Calculated properties

With r2SCAN+rVV10, we obtain for Na2Li2Cu4S5 (R-3m) a volume of the conventional unit cell (hexagonal axes, Z = 3) of 645.5 Å³ and a volume per atom of 16.55 Å³.